Task: estimate the r2SCAN with hybrid band edges result for the Ho0.7Si0.3O1.65/GaN insulator-semiconductor interface (remark: a learned potential made the glass; 4f levels left out).
Answer: valence band offset (VBO, barrier for holes) 1.08 eV